Computed values

At the PBEsol level, Sn5Ge3Pb4 [P3m1, #156] shows a conventional cell volume of 400.6 Å³, a number of formula units Z of 1 and a volume per atom of 33.39 Å³.
At the rev-vdW-DF2 level, In3GaTe2Se2 [P3m1, #156] shows a conventional cell volume of 254.3 Å³, a number of atoms in the cell of 8 and a volume per atom of 31.79 Å³.
According to LAK, CsScS2 [R-3m] has a conventional cell volume (hexagonal axes, 12 atoms) of 319.7 Å³.
At the PET-OMat-S (machine-learned potential) level, Ce2SnPbO6 [R3] shows a conventional cell volume (hexagonal axes) of 542.6 Å³ and a number of formula units Z of 3.
According to r2SCAN, Pd6Ag2B [Fm-3m, #225] has a conventional cell volume of 532.6 Å³ and a number of formula units Z of 4.
At the r2SCAN+U level, In2MoO5 [P1] shows a conventional cell volume of 798.7 Å³, a number of atoms in the cell of 64 and a volume per atom of 12.48 Å³.
At the MACE-MPA-0 (machine-learned potential) level, HfPtSe2Te2 [P2/m] shows a conventional cell volume (6 atoms) of 166.2 Å³.
According to r2SCAN+rVV10, NaLi3I4 [Pmn2_1, #31] has a conventional cell volume (16 atoms) of 549.6 Å³ and a volume per atom of 34.35 Å³.
According to PET-OMat-S (machine-learned potential), Ga4As3Sb [Pmm2] has a conventional cell volume of 202.4 Å³ and a number of atoms in the cell of 8.
According to PBEsol, RuRh4Pt4 [I4/mmm] has a conventional cell volume (Z = 2) of 254.8 Å³.
At the r2SCAN+U level, KNiO2 [P2_1/c, #14] shows a conventional cell volume of 93.52 Å³ and a number of formula units Z of 2.
At the PBE level, ZrBeB [P-6m2, #187] shows a conventional cell volume of 35.16 Å³ and a number of atoms in the cell of 3.
According to PBE+U, Ca2Ti2O5S [Amm2] has a conventional cell volume of 289.2 Å³ and a number of atoms in the cell of 20.
At the r2SCAN level, AlHf2O3 [P2_1/c, #14] shows a conventional cell volume (Z = 4) of 329.3 Å³.
At the PBEsol level, KSnAs [P6_3mc, #186] shows a conventional cell volume of 185.7 Å³ and a number of formula units Z of 2.
At the MACE-MPA-0+D3(BJ) (machine-learned potential) level, BiSeCl [Pnma] shows a conventional cell volume of 332.3 Å³ and a number of formula units Z of 4.